Computed values

| Formula | Symmetry | Method | Remark | Result |
|---|---|---|---|---|
| Ca<sub>3</sub>Bi<sub>2</sub>Te<sub>6</sub> | #166 | r2SCAN+rVV10 | - | conventional cell volume (hexagonal axes, 33 atoms) 1105 Å³ |
| Ti<sub>3</sub>ZrN<sub>4</sub> | #12 | PET-MAD-S 1.6 (machine-learned potential) | - | cell volume V 163.8 Å³; number of formula units Z 2; volume per atom 10.23 Å³ |
| La<sub>2</sub>Zn<sub>4</sub>Ge<sub>2</sub>CN | #12 | optPBE-vdW | - | cell volume V 357.0 Å³; number of atoms in the cell 20 |
| NaHfFeH<sub>6</sub> | #216 | PBE | - | unit cell volume 274.7 Å³; number of formula units Z 4 |
| Hg8Ag | I4/mmm | r2SCAN | - | unit cell volume (18 atoms) 440.6 Å³ |
| Cs<sub>2</sub>MoO<sub>4</sub> (caesium molybdate) | #70 | PBE | - | volume of the conventional unit cell (56 atoms) 1459 Å³ |
| MgHgMn2Te4 | R3m | HSE12s | not the ground state | volume of the unit cell (hexagonal axes) 815.5 Å³; number of formula units Z 3 |
| K4Au2PBi | Amm2 | PET-OMAD-S (machine-learned potential) | - | volume of the unit cell 500.5 Å³; number of formula units Z 2; volume per atom 31.28 Å³ |